DFT results

GaAlFeTa6 (P-6) / PBEsol+DMFT / electronic specific heat coefficient: 12.672 mJ/(mol K²)